Computed values

Within r2SCAN meta-GGA, AuRhTeO6 (space group P-31c, #163) is found to have a 5p-projected electron count per Te site in the occupied bands of 1.3, an occupied Te 5p band centre relative to the VBM of -6.77 eV, a 2p-projected electron count per O site in the occupied bands of 4.9 and an occupied O 2p band centre relative to the VBM of -4.21 eV. Within r2SCAN meta-GGA, Ti3VGa2C2 (space group P3m1, #156) is found to have a 4p-projected electron count per Ga site in the occupied bands of 2.3, a centre of gravity of the occupied Ga 4p states with respect to the Fermi energy of -2.75 eV, a 2p-projected electron count per C site in the occupied bands of 3.3 and a centre of gravity of the occupied C 2p states with respect to the Fermi energy of -3.78 eV. Within r2SCAN+rVV10, NaAg2Br3 (space group I4/mmm, #139) is found to have a 4d-projected electron count per Ag site in the occupied bands of 9.9, an occupied Ag 4d band centre relative to the VBM of -2.50 eV, a 4p-projected electron count per Br site in the occupied bands of 5.6 and an occupied Br 4p band centre relative to the VBM of -2.88 eV. Within r2SCAN meta-GGA, Ta2Mn21C6 (space group Fmm2, #42) is found to have a 5d-projected electron count per Ta site in the occupied bands of 4.1, a centre of gravity of the occupied Ta 5d states with respect to the Fermi energy of -2.57 eV, a 3d-projected electron count per Mn site in the occupied bands of 5.7, a centre of gravity of the occupied Mn 3d states with respect to the Fermi energy of -2.59 eV, a 2p-projected electron count per C site in the occupied bands of 3.5 and a centre of gravity of the occupied C 2p states with respect to the Fermi energy of -5.18 eV.